First-principles data

GaSe (P-62c)
functional: r²SCAN+rVV10
cell volume: 1421 Å³
number of formula units Z: 28
volume per atom: 25.37 Å³

CsFeO2 (Pca2_1)
functional: r²SCAN+U
cell volume: 595.5 Å³
number of atoms in the cell: 32